Simulation summary

DFT-HSE06 run on Sb in place of Si at the interface of ZrSi(001) on Si(111), 1.95×10¹⁴ per cm² (remark: the contact is strongly strained; an idealized interface; the same calculation in r2SCAN failed its lab check) finished: segregation energy from bulk Si = -1.04 eV, bulk-to-interface segregation energy ΔE_seg (ZrSi bulk reference) = -1.46 eV, site energy inside ZrSi with respect to that inside Si = 0.42 eV